Within r2SCAN, of the electrons alone, at long wavelengths, Ba3Zn7O10 (space group Pnnm) is found to have a birefringence of 0.027 and a refractive index of 2.057. Within r2SCAN, of the electrons alone, at long wavelengths, La2 O6 W1 (space group C2/c, #15) is found to have a birefringence of 0.077 and a refractive index of 2.059. Ag2 Ba1 Ge1 S4 (space group I4̄2m, #121) was studied in HSE06, of the electrons alone, at long wavelengths, where its birefringence equals 0.182 and its refractive index equals 2.350. F4 Li1 Y1 (space group I4₁/a, #88) was studied in r2SCAN0, of the electrons alone, at long wavelengths, where its birefringence equals 0.025 and its refractive index equals 1.460. Measurements on F4 Li1 Y1 (I41/a) find a refractive index of 1.448 (at 1053 nm). Ir1 O4 Ta1 (space group I4₁md, #109) was studied in r2SCANh, of the electrons alone, at long wavelengths, where its birefringence equals 0.089 and its refractive index equals 2.594. Within PBE0, of the electrons alone, at long wavelengths, thortveitite-type In₂Si₂O₇ is found to have a birefringence of 0.073 and a refractive index of 1.761. Lu1 Nb1 O4 (space group I4₁/amd, #141) was studied in HSE06, of the electrons alone, at long wavelengths, where its birefringence equals 0.128 and its refractive index equals 1.911. inverse spinel NiFe2O4 (space group Imma) was studied in HSE06, on the structure from r2SCAN+U, of the electrons alone, at long wavelengths, where its birefringence equals 0.064 and its refractive index equals 2.311. When NiFe2O4 (trevorite, Fd-3m) is measured, the refractive index is 2.3 (at 589 nm). Within HSE06, on the structure from r2SCAN+U, of the electrons alone, at long wavelengths, calcite-type FeBO₃ is found to have a birefringence of 0.069 and a refractive index of 2.103. When it is measured, the refractive index is 2.1 (calcite type, single crystal, at 525 nm). HfSnO4 (space group Cmmm) was studied in r2SCAN, of the electrons alone, at long wavelengths, where its birefringence equals 0.131 and its refractive index equals 2.044. Within r2SCAN, of the electrons alone, at long wavelengths, TiSn3O8 (space group Cmmm) is found to have a birefringence of 0.161 and a refractive index of 2.158. Ge1 S4 Zn2 (space group I4̄2m, #121) was studied in HSEsol, of the electrons alone, at long wavelengths, where its birefringence equals 0.033 and its refractive index equals 2.299. Bi2GeTe4 (space group R-3m) was studied in r2SCAN, of the electrons alone, at long wavelengths, where its birefringence equals 1.073 and its refractive index equals 5.421. Within r2SCAN+U, of the electrons alone, at long wavelengths, columbite-type ZnV₂O₆ is found to have a birefringence of 0.230 and a refractive index of 2.558. Within r2SCANh, of the electrons alone, at long wavelengths, hexagonal InGaO3 (space group P63/mmc) is found to have a birefringence of 0.026 and a refractive index of 1.968. La2Zn2O5 (space group Pnma) was studied in HSE06, of the electrons alone, at long wavelengths, where its birefringence equals 0.016 and its refractive index equals 2.023. Within r2SCANh, of the electrons alone, at long wavelengths, Al6 Ga2 P6 S3 (space group Cmc2₁, #36) is found to have a birefringence of 0.110 and a refractive index of 2.525. O1 Ra3 Si1 (space group Pnma, #62) was studied in r2SCAN, of the electrons alone, at long wavelengths, where its birefringence equals 0.112 and its refractive index equals 3.715.